## IrTa3O9 (space group P6322), gap: HSE06, wavelength: 589, thickness: 500
r²SCAN with independent particles and HSE06's gap, at long wavelengths results
long-wave refractive index by independent particles: 2.38
long-wave birefringence by independent particles: 0.106